Computed values

Formula	Space group	Case	Method	Remark	Result
Hf4Zn2CN	P-3m1	-	r2SCAN meta-GGA	-	permittivity at 633 nm (ε1) 0.72; permittivity at 633 nm (ε2) 17
Sc4NiIr3 intermetallic	I4/mmm	-	r2SCAN meta-GGA	-	log moment slope with log volume 12.8; hydrostatic bulk modulus 161 GPa
TiVRe10N6 (titanium vanadium rhenium nitride)	R3m	neutral N vacancy defect (Va_N), N-rich conditions	r2SCAN meta-GGA	-	formation energy 0.41 eV
Ca2Ag3Zn2	C2/m	-	r2SCAN meta-GGA	-	absorption of a small sphere in water (400 to 700 nm) 29 μm²/μm³; absorption of a small sphere in water (700 to 1350 nm) 3.8 μm²/μm³
HfFe2Pd9 intermetallic	P-3m1	-	MACE-MPA-0 (machine-learned potential)	not the ground state	bulk modulus 170 GPa
MgYNO	Pca21	cell parameters taken from MgLaNO	SevenNet-0 (machine-learned potential)	-	bulk modulus 51 GPa
Ba2YAs3 (barium yttrium arsenide)	C2/m	(110) surface plane	r2SCAN meta-GGA	perhaps lowered by a distortion	surface energy 0.15 J/m2
Na4Mn3Sb2O10	P-1	-	r²SCAN+U	-	density 4.80 g/cm³; energy above competing phases 43 meV/atom
BaGe2	Pnma	-	r²SCAN+rVV10	-	formation energy -0.64 eV/atom
V3PbC	Cmcm	at 16 GPa	r2SCAN meta-GGA	-	volume 13.0 Å³/atom
RbBS2	R-3c	-	r²SCAN+rVV10	-	mean Bader basin volume (Rb) 28.4 Å³; mean Bader basin volume (B) 4.8 Å³; mean Bader basin volume (S) 36.3 Å³
InTeS	P21/c	-	r²SCAN+rVV10	-	volume 27.6 Å³/atom
Mg3CuGa2 intermetallic	Ibam	-	r2SCAN meta-GGA	-	absorption of a small sphere in water (400 to 700 nm) 8.9 μm²/μm³; absorption of a small sphere in water (700 to 1350 nm) 3.9 μm²/μm³
CaTi2O4 (calcium titanium oxide)	Cmcm	-	OFR2	-	density of states within about 0.4 eV of the Fermi level 0.436 states/eV per atom
Ru2SbAs3	Pm	-	r2SCAN meta-GGA	-	rms displacement at 298 K (As, a) 0.059 Å; rms displacement at 298 K (As, b) 0.066 Å; rms displacement at 298 K (As, c) 0.061 Å
amorphous Zn20Sn20O60	-	Y atom occupying a Sn site (YSn), average over sites	r2SCAN meta-GGA	the same calculation in HSE06 failed its lab check; a learned potential made the glass	transition level above valence band (0/-1) 0.20 eV